Simulation summary

## Au4Ag (space group I4/mmm)
EAM (force field) results
cell volume (Z = 2): 169.1 Å³
volume per atom: 16.91 Å³

## InP (indium(III) phosphide)
PBE+D3(BJ) results
cell volume: 204.9 Å³
number of formula units Z: 4
volume per atom: 25.61 Å³

## cubic GaAl3As4 (space group P-43m, #215)
MS2 results
cell volume (8 atoms): 183.7 Å³

## orthorhombic FeP2 (iron diphosphide) (space group Immm, #71)
PBEsol results
cell volume: 74.22 Å³
number of formula units Z: 2

## orthorhombic HfIn2O5 (space group Cmcm, #63)
HSE06 results
cell volume (32 atoms): 455.9 Å³

## rhombohedral AlGa4InSb6 (space group R3, #146)
PBEsol results
cell volume (hexagonal axes): 1065 Å³
number of atoms in the cell: 36
volume per atom: 29.58 Å³

## tetragonal Ga4CdCu15 (space group P4/mmm, #123)
r²SCAN results
cell volume (Z = 1): 248.4 Å³
volume per atom: 12.42 Å³

## orthorhombic PdY3 (space group Cmcm, #63)
r²SCAN results
cell volume (16 atoms): 449.3 Å³